{"compound": "AlTaO4", "space_group": "C2/m", "measured": "AlTaO4 (alumotantite, Pbcn): density = 7.47 g/cm³", "method": "r2SCAN", "mass density [g cm⁻³]": 6.41, "signed distance to the hull of all other phases (positive above) [meV per atom]": 10, "E_coh [eV atom⁻¹]": 7.00}
{"compound": "MnCrO4", "space_group": "P21/c", "method": "r²SCAN+U", "mass density [g cm⁻³]": 5.05}
{"compound": "YOs4B4", "space_group": "P42/nmc", "method": "r2SCAN", "mass density [g cm⁻³]": 13.89, "signed distance to the hull of all other phases (positive above) [meV per atom]": 112, "E_coh [eV atom⁻¹]": 7.13, "density of states at the Fermi level [per eV per atom]": 0.45}
{"compound": "Y6Cu5Si7", "space_group": "P-62m", "method": "PBEsol", "mass density [g cm⁻³]": 5.31, "density of states at the Fermi level [per eV per atom]": 0.54}